DFT results

Task: estimate the r2SCAN with HSE06 band edges result for substitutional Mg on the Ca site in triclinic Ca₂(Se₂O₅)(SeO₃) (space group P1̄) (site 2i at 0.21 0.34 0.04, in the growth that favours it most) (remark: further charges may be stable).
Answer: formation energy with Fermi level in mid gap 0.49 eV

Q: What does r2SCAN+rVV10 with HSE06 band edges give for substitutional Li on the Cd site in monoclinic ordered Cd₀.₅Zn₀.₅Te (space group Cm) (site 2a at 0.24 0 0.91, in the growth that favours it most)?
A: The formation energy with Fermi level in mid gap is -0.09 eV.

Q: What does r2SCAN with HSE06 band edges give for substitutional C on the As site in monoclinic LaAs₂ (space group Cc) (site 4a at 0.2 0.38 0.1, in the growth that favours it most)?
A: The formation energy with Fermi level in mid gap is 3.80 eV.

Task: estimate the r2SCAN+rVV10 with HSE06 band edges result for the Li interstitial in 2H-WS₂ (in the growth that favours it most).
Answer: formation energy with Fermi level in mid gap 0.70 eV